DFT results

Calculations on orthorhombic Ca-La-Pd compound Ca₅LaPd₆ (Cmmm) with r²SCAN yield a total magnetic moment per atom of 0.0 μB/atom.